Simulation summary

r²SCAN+DMFT at 600 K with a fixed double counting run on Mn₁₁Nb₄V₃ [P3̄m1, #164], double counting: fixed, bands: r2scan, kelvin: 600 finished: smaller of the magnetic-ion shares of the valence and conduction band edge states in DMFT, taken as 0 when no gap exists or a wide band sets it = 0.00 %, electronic heat capacity coefficient by DMFT = 131 mJ/(mol K²)
r²SCAN run on Ca₅Ga₂N₄ [Cmce, #64] finished: E above hull = 0.0 meV per atom, cohesive energy of the solid = 4.14 eV atom⁻¹, DOS at EF = 0.22 per eV per atom, band value of the electronic specific heat coefficient = 5.6 mJ/(mol K²), theoretical density = 3.43 g cm⁻³ [lab value: Ca5Ga2N4 (phase not stated): density = 3.42 g/cm³ (orthorhombic, X-ray density)]
r²SCAN run on CaIn₂Sc [P4/mmm, #123] finished: E above hull = 32 meV per atom, cohesive energy of the solid = 3.27 eV atom⁻¹, DOS at EF = 0.49 per eV per atom, band value of the electronic specific heat coefficient = 4.68 mJ/(mol K²), theoretical density = 5.21 g cm⁻³
r²SCAN run on Ba2Zn2In [Immm] finished: E above hull = 42 meV per atom, cohesive energy of the solid = 2.22 eV atom⁻¹, DOS at EF = 0.72 per eV per atom, band value of the electronic specific heat coefficient = 8.55 mJ/(mol K²), theoretical density = 5.45 g cm⁻³
PBEsol+DMFT run on B₃TaTi (001) [Cmcm, #63], 6.1 Å film finished: electronic specific heat coefficient = 4.980 mJ/(mol K²)
r²SCAN+rVV10, harmonic run on Tb3Dy2Te6 [C2/m] finished: phonon cutoff frequency from r2SCAN = 158 cm-1, vibrational contribution to the entropy at 298 K using the r²SCAN functional = 494 J/(mol K), largest imaginary phonon frequency (r2SCAN, given as negative, 0 if none) = 0 cm-1, square root of the one-axis MSD of tellurium atoms at 0 K calculated with the r²SCAN functional = 0.0378 Å, r2SCAN Te-projected mean phonon frequency ⟨ω⟩ = 114 cm-1, mean force constant of Te (r2SCAN) = 109 N/m
PBEsol+DMFT run on B₂CoFe₂Pt [Fmm2, #42] finished: electronic specific heat coefficient = 80.94 mJ/(mol K²)
PBEsol+DMFT run on Co₅NbTi₄ [P4/mmm, #123], -1.6% biaxial strain in the (100) plane finished: electronic specific heat coefficient = 42.65 mJ/(mol K²)
r²SCAN run on NbS [P6̄m2, #187] finished: average linear CTE at 300 K = 8.034 ppm/K, average Grüneisen parameter at 300 K = 1.895, isobaric heat capacity at 300 K = 45.34 J/(mol K), 298.15 K entropy = 49.10 J/(mol K)
r²SCAN run on AlBaMg [C2/m, #12] finished: E above hull = 90 meV per atom, cohesive energy of the solid = 2.56 eV atom⁻¹, DOS at EF = 0.66 per eV per atom, band value of the electronic specific heat coefficient = 4.65 mJ/(mol K²), theoretical density = 3.07 g cm⁻³
r²SCAN+rVV10 run on glassy Ti₀.₈₅Pb₀.₁₅O₁.₈₅ (remark: a learned potential made the glass) finished: phonon entropy Sph (T = 300 K) = 2.32 k_B per atom, ZPVE = 70.4 meV per atom
r²SCAN run on FrSbBrF3 [P-1] finished: S_vib at 50 K = 59.4 J/(mol K), S_vib at 100 K = 118.2 J/(mol K), S_vib at 200 K = 196.8 J/(mol K), S_vib at 298 K = 249.0 J/(mol K), S_vib at 600 K = 348.6 J/(mol K), S_vib at 1000 K = 423.6 J/(mol K)
PBEsol run on CPZr₂ [P4/mmm, #123] finished: average linear CTE at 300 K = 12.88 ppm/K, average Grüneisen parameter at 300 K = 3.016, isobaric heat capacity at 300 K = 88.24 J/(mol K), 298.15 K entropy = 98.08 J/(mol K)
r²SCAN run on Au₂Mg₂Zn [P4/mbm, #127] finished: E above hull = 63 meV per atom, cohesive energy of the solid = 2.78 eV atom⁻¹, DOS at EF = 0.30 per eV per atom, band value of the electronic specific heat coefficient = 3.60 mJ/(mol K²), theoretical density = 9.21 g cm⁻³, formation energy E_f calculated with spin–orbit coupling (SOC) = -0.446 eV atom⁻¹
PBEsol+DMFT run on NbTaZr [P3m1, #156], -3.6% biaxial strain in the (0001) plane finished: electronic specific heat coefficient = 8.832 mJ/(mol K²)
r²SCAN run on AgLa₂Sn₂ [C2/m, #12] finished: E above hull = 34 meV per atom, cohesive energy of the solid = 4.22 eV atom⁻¹, DOS at EF = 0.36 per eV per atom, band value of the electronic specific heat coefficient = 4.25 mJ/(mol K²), theoretical density = 7.21 g cm⁻³, formation energy E_f calculated with spin–orbit coupling (SOC) = -0.770 eV atom⁻¹